orthorhombic yttrium iron silicide YFeSi2 in Cmcm | DFT (r2SCAN) | magnetic moment per formula unit: 0.00 μB
tetragonal KInGe4Se8S2 in I-4 | r²SCAN+rVV10 | magnetic moment: 0.00 μB/formula unit
Y2Bi3Te in P4mm | DFT (r2SCAN) | magnetic moment: 0.00 μB/formula unit
tetragonal cesium rhodium oxide Cs3RhO4 in I4/mmm | AM05 (remark: another spin order may be lower) | total magnetic moment: 1.99 μB per formula unit
B2 uranium monobismuthide | HSE03 | total magnetic moment per formula unit: 3.20 μB
LaCuSbF in P4/nmm | DFT (r2SCAN) | net moment: 0.00 μB/formula unit
Sc3CoZn2 in P4/mmm | AM05+SOC | magnetic moment per formula unit: 0.00 μB
monoclinic Sr3BiGaHf4Ge3O20 in C2 | DFT (r2SCAN) | total magnetic moment: 0.00 μB per formula unit
tetragonal lanthanum manganese iron oxide La2MnFeO6 in P4/mmm | DFT (PBEsol) (remark: another spin order may be lower) | total spin moment: 6.71 μB per formula unit
tetragonal Ca8ZnCo3Si8O28 in P-4 | r²SCAN+U | total spin moment: 3.00 μB per formula unit
ZnBeTe2 in Pna21 | r²SCAN+rVV10 | net moment: 0.00 μB per formula unit
hexagonal LiFeO2 (lithium iron(III) oxide) in P63mc | hybrid DFT (HSE06) | magnetic moment: 5.0 μB per formula unit